hexagonal close-packed aluminum | SevenNet-l3i5 (machine-learned potential) | unit cell volume (2 atoms): 32.97 Å³ | volume per atom: 16.48 Å³
ZrIr3B (space group Pm-3m, #221) | r²SCAN | unit cell volume (Z = 1): 71.45 Å³ | volume per atom: 14.29 Å³
AgZrS2 (space group R3m, #160) | GGA-PBE | cell volume V (hexagonal axes, Z = 3): 235.7 Å³
Pt2SSeTe2 (space group R3m, #160) | BEEF-vdW | conventional cell volume (hexagonal axes): 436.5 Å³ | number of atoms in the cell: 18